r²SCAN run on Sr₃Al₂As₃P (C2) finished: volume of the conventional unit cell (36 atoms) = 952.0 Å³, volume per atom = 26.44 Å³